Simulation summary

compound; space group; method; result
monoclinic Ba8In2P; C2/m, #12; r2SCAN; "average partial charge on barium by Bader partitioning 0.78 e; average partial charge on indium by Bader partitioning -2.03 e; average partial charge on phosphorus by Bader partitioning -1.95 e"
monoclinic CaCrNpO6; C2/c, #15; r2SCAN; volume per atom 13.3 Å³ per atom